First-principles data

Compound & Symmetry & System & Method & Result \\
\hline
FePS & Pmn2_1 & 300 K & r²SCAN & cubic anharmonicity of the forces at classical thermal amplitudes as a percentage of the harmonic term 12; percent of heat-carrying phonon scattering due to four-phonon processes 7; 100 × κC/(κP + κC) 0.00 \\
MgO4Te & Cmmm & 600 K & r²SCAN & cubic anharmonicity of the forces at classical thermal amplitudes as a percentage of the harmonic term 18; percent of heat-carrying phonon scattering due to four-phonon processes 11; 100 × κC/(κP + κC) 3 \\
AsFeMg2O6 & R3 & 300 K & r2SCAN+U & cubic anharmonicity of the forces at classical thermal amplitudes as a percentage of the harmonic term 13; percent of heat-carrying phonon scattering due to four-phonon processes 3; 100 × κC/(κP + κC) 3 \\
hexagonal Mn3Sn & - & 300 K & r²SCAN & cubic anharmonicity of the forces at classical thermal amplitudes as a percentage of the harmonic term 18; percent of heat-carrying phonon scattering due to four-phonon processes 11; 100 × κC/(κP + κC) 4 \\
CuCd2GaSe4 & I-42m & at 300 K & r2SCAN+rVV10 & cubic anharmonicity of the forces at classical thermal amplitudes as a percentage of the harmonic term 22; percent of heat-carrying phonon scattering due to four-phonon processes 20; 100 × κC/(κP + κC) 3 \\
Mn3O2F4 & P42/mnm & at 300 K & r2SCAN+U & cubic anharmonicity of the forces at classical thermal amplitudes as a percentage of the harmonic term 18; percent of heat-carrying phonon scattering due to four-phonon processes 8; 100 × κC/(κP + κC) 7 \\
CrF4 & C2/c & 300 K & r2SCAN+U+rVV10 & cubic anharmonicity of the forces at classical thermal amplitudes as a percentage of the harmonic term 17; percent of heat-carrying phonon scattering due to four-phonon processes 14; 100 × κC/(κP + κC) 20 \\
LiNbO3-type LiO3Os & - & 300 K & r²SCAN & cubic anharmonicity of the forces at classical thermal amplitudes as a percentage of the harmonic term 16; percent of heat-carrying phonon scattering due to four-phonon processes 8; 100 × κC/(κP + κC) 2 \\
BaNiO8Se2 & R-3 & 600 K & r2SCAN+U & cubic anharmonicity of the forces at classical thermal amplitudes as a percentage of the harmonic term 22; percent of heat-carrying phonon scattering due to four-phonon processes 17; 100 × κC/(κP + κC) 26 \\
Ca6O8Pd & Fm-3m & 300 K & r²SCAN & cubic anharmonicity of the forces at classical thermal amplitudes as a percentage of the harmonic term 16; percent of heat-carrying phonon scattering due to four-phonon processes 4; 100 × κC/(κP + κC) 4 \\
HfLa2O6Sr & R3 & 300 K & r²SCAN & cubic anharmonicity of the forces at classical thermal amplitudes as a percentage of the harmonic term 15; percent of heat-carrying phonon scattering due to four-phonon processes 4; 100 × κC/(κP + κC) 7 \\
Ba2O6RuSc & Fm-3m & 600 K & r²SCAN & cubic anharmonicity of the forces at classical thermal amplitudes as a percentage of the harmonic term 22; percent of heat-carrying phonon scattering due to four-phonon processes 10; 100 × κC/(κP + κC) 9 \\
BHO4Zn2 & P2_1 & 300 K & r²SCAN & cubic anharmonicity of the forces at classical thermal amplitudes as a percentage of the harmonic term 17 \\
P6Si2Sr5 & Pbam & 600 K & r2SCAN+rVV10 & cubic anharmonicity of the forces at classical thermal amplitudes as a percentage of the harmonic term 27; percent of heat-carrying phonon scattering due to four-phonon processes 9; 100 × κC/(κP + κC) 13 \\
Ba3Ge2Mg & Ibam & 300 K & r²SCAN & cubic anharmonicity of the forces at classical thermal amplitudes as a percentage of the harmonic term 21; percent of heat-carrying phonon scattering due to four-phonon processes 8; 100 × κC/(κP + κC) 10 \\
Ca3GaP3 & Cmce & 300 K & r²SCAN & cubic anharmonicity of the forces at classical thermal amplitudes as a percentage of the harmonic term 19; percent of heat-carrying phonon scattering due to four-phonon processes 7; 100 × κC/(κP + κC) 13 \\
Ba(AsF6)F & P-1 & at 300 K & r²SCAN & cubic anharmonicity of the forces at classical thermal amplitudes as a percentage of the harmonic term 15; percent of heat-carrying phonon scattering due to four-phonon processes 29; 100 × κC/(κP + κC) 30 \\
CoN2Sr2 & I4/mmm & 600 K & r²SCAN & cubic anharmonicity of the forces at classical thermal amplitudes as a percentage of the harmonic term 27; percent of heat-carrying phonon scattering due to four-phonon processes 17; 100 × κC/(κP + κC) 7 \\
Ca5SSe4 & Immm & 300 K & r2SCAN+rVV10 & cubic anharmonicity of the forces at classical thermal amplitudes as a percentage of the harmonic term 18; percent of heat-carrying phonon scattering due to four-phonon processes 8; 100 × κC/(κP + κC) 2 \\
STe2Y2 & Ibam & 600 K & r2SCAN+rVV10 & cubic anharmonicity of the forces at classical thermal amplitudes as a percentage of the harmonic term 25; percent of heat-carrying phonon scattering due to four-phonon processes 23; 100 × κC/(κP + κC) 21 \\
Li2O6TeW & P2_1/c & 300 K & r²SCAN & cubic anharmonicity of the forces at classical thermal amplitudes as a percentage of the harmonic term 15; percent of heat-carrying phonon scattering due to four-phonon processes 10; 100 × κC/(κP + κC) 22 \\
LiHo3Ge2O8F2 & C2/c & at 300 K & r²SCAN & cubic anharmonicity of the forces at classical thermal amplitudes as a percentage of the harmonic term 15; percent of heat-carrying phonon scattering due to four-phonon processes 9; 100 × κC/(κP + κC) 17 \\
CdCu2GeSe3Te & Cm & 300 K & r2SCAN+rVV10 & cubic anharmonicity of the forces at classical thermal amplitudes as a percentage of the harmonic term 22; percent of heat-carrying phonon scattering due to four-phonon processes 16; 100 × κC/(κP + κC) 3 \\
O6PSrV & P2_1/c & 600 K & r²SCAN & cubic anharmonicity of the forces at classical thermal amplitudes as a percentage of the harmonic term 20; percent of heat-carrying phonon scattering due to four-phonon processes 16; 100 × κC/(κP + κC) 40 \\
MnO2S2Sr2Zn & P3m1 & 300 K & r²SCAN & cubic anharmonicity of the forces at classical thermal amplitudes as a percentage of the harmonic term 21; percent of heat-carrying phonon scattering due to four-phonon processes 10; 100 × κC/(κP + κC) 2 \\
ilmenite-type ZnSnO3 & R-3 & at 300 K & r²SCAN & cubic anharmonicity of the forces at classical thermal amplitudes as a percentage of the harmonic term 15; percent of heat-carrying phonon scattering due to four-phonon processes 12; 100 × κC/(κP + κC) 5 \\
Ca11Fe2N10 & Cm & 600 K & r²SCAN & cubic anharmonicity of the forces at classical thermal amplitudes as a percentage of the harmonic term 24; percent of heat-carrying phonon scattering due to four-phonon processes 11; 100 × κC/(κP + κC) 35 \\
NiMnO2F2 & P2/c & at 600 K & r2SCAN+U & cubic anharmonicity of the forces at classical thermal amplitudes as a percentage of the harmonic term 21; percent of heat-carrying phonon scattering due to four-phonon processes 9; 100 × κC/(κP + κC) 7 \\
GdO6RuSr2 & P2_1/c & 600 K & r²SCAN & cubic anharmonicity of the forces at classical thermal amplitudes as a percentage of the harmonic term 21; percent of heat-carrying phonon scattering due to four-phonon processes 18; 100 × κC/(κP + κC) 32 \\
Cl3MnTl & Pnma & 300 K & r2SCAN+U+rVV10 & cubic anharmonicity of the forces at classical thermal amplitudes as a percentage of the harmonic term 24; percent of heat-carrying phonon scattering due to four-phonon processes 16; 100 × κC/(κP + κC) 25 \\
Al4CoO8Zn & F-43m & 300 K & r2SCAN+U & cubic anharmonicity of the forces at classical thermal amplitudes as a percentage of the harmonic term 13; percent of heat-carrying phonon scattering due to four-phonon processes 3; 100 × κC/(κP + κC) 3 \\
B1 NY & - & 600 K & r²SCAN & cubic anharmonicity of the forces at classical thermal amplitudes as a percentage of the harmonic term 16; percent of heat-carrying phonon scattering due to four-phonon processes 15; 100 × κC/(κP + κC) 3 \\